r2SCAN+D3 gives Ti2LiO4 spinel a unit cell volume of 582.4 Å³ and a number of formula units Z of 8. DFT (LDA) gives Co4RhNi [P-6m2] a unit cell volume of 64.41 Å³ and a number of formula units Z of 1. DFT-r2SCAN predicts that AlAgCo2 [P3m1] has a unit cell volume (4 atoms) of 53.67 Å³ and a volume per atom of 13.42 Å³. DFT-r2SCAN predicts that YZn2Ga6 [P6/mmm] has a unit cell volume of 165.6 Å³, a number of formula units Z of 1 and a volume per atom of 18.40 Å³. PET-MAD-S 1.6 (machine-learned potential) gives Al2SbAs [P-4m2] a unit cell volume of 104.5 Å³ and a number of formula units Z of 1. r2SCAN-L predicts that AlZn7 [Fm-3m] has a unit cell volume of 477.9 Å³ and a number of atoms in the cell of 32. DFT-r2SCAN predicts that Hf8Cr8Ag7NaS32 [Fmm2] has a unit cell volume (224 atoms) of 4594 Å³. r2SCAN+rVV10 gives AuCsCl3 [P4/mbm] a unit cell volume of 287.4 Å³ and a number of formula units Z of 2. DFT (LDA) predicts that Sn5C4Ge [R3m] has a unit cell volume (hexagonal axes) of 512.4 Å³ and a number of formula units Z of 3. SCAN predicts that TiAgYS4 [Imma] has a unit cell volume of 614.2 Å³ and a number of formula units Z of 4. DFT-r2SCAN gives CdLiRbO2 [C2/m] a unit cell volume (20 atoms) of 313.8 Å³. r2SCAN+rVV10 predicts that C15H11ClO [P-1] has a unit cell volume (56 atoms) of 550.5 Å³ and a volume per atom of 9.830 Å³.